formula & space group & system & method & remark & result & measured \\
\hline
SiO2 & #72 & (010) plane strained biaxially by -3.6% & HSE06+BSE & - & exciton binding energy (lowest direct state) 1.049 eV; n(589 nm) with excitonic effects 1.616 & unstrained SiO2 (amorphous, vitreous silica): refractive index = 1.45; unstrained SiO2 (α-quartz, P3121): exciton binding energy = 0.6 eV (single crystal, approximate, absorption edge minus first exciton peak) \\
LuScSe2O6F2 & Pm & - & HSE06+BSE & doubtful & exciton binding energy (lowest direct state) 1.429 eV; lowest bright exciton energy 3.961 eV; n(589 nm) with excitonic effects 1.861 & - \\
CH3F2NOS & #2 & +2% biaxial strain in (100), no Poisson relaxation & HSE06+BSE & - & exciton binding energy (lowest direct state) 3.147 eV; lowest bright exciton energy 5.211 eV; n(589 nm) with excitonic effects 1.564 & - \\
RbCdYBr5Cl & #1 & - & HSE06+BSE & - & exciton binding energy (lowest direct state) 0.979 eV; lowest bright exciton energy 3.680 eV; n(589 nm) with excitonic effects 1.948 & - \\